Simulation summary

ceria (CeO2) (Fm-3m, #225), Si_O, 1 in 32; DFT-r2SCAN; M_tot per cell: 4 μ_B; maximum atom-resolved spin moment: 0.349 μ_B
KNaPb2Br6 (R3), Sb substituting for Pb (site 1 of 2), 1 in 6; DFT-r2SCAN; M_tot per cell: 1 μ_B; maximum atom-resolved spin moment: 0.464 μ_B
trigonal Hf2ZrTiS8 (P3m1, #156), V_S (q = 0) (site 6 of 8), 36-atom cell; rVV10; M_tot per cell: 1.93 μ_B; maximum atom-resolved spin moment: 0.489 μ_B
trigonal Ba2H2O2ClI (P3m1, #156), Se_Cl, 1 in 4; HLE16; M_tot per cell: 1 μ_B; maximum atom-resolved spin moment: 0.575 μ_B
perovskite YGaO3 (Pnma), Ti substituting for Y, 1 in 8; DFT-PBEsol; M_tot per cell: 1 μ_B; maximum atom-resolved spin moment: 0.778 μ_B
monoclinic ZrS3 (zirconium trisulfide) (P2_1/m, #11), Fe_S (site 1 of 3), 2.78% Fe; DFT-r2SCAN; M_tot per cell: 2 μ_B; maximum atom-resolved spin moment: 2.583 μ_B
monoclinic TiVCl6 (C2/m, #12), Co_V, 1 in 4; r2SCAN+rVV10; M_tot per cell: 0.000 μ_B; maximum atom-resolved spin moment: 2.588 μ_B
orthorhombic RbLiO (Pnma, #62), As_O, 1 in 8; PBEsol+SOC; M_tot per cell: 0.960 μ_B; maximum atom-resolved spin moment: 0.284 μ_B; highest atom-resolved orbital moment mL in absolute value: 0.073 μ_B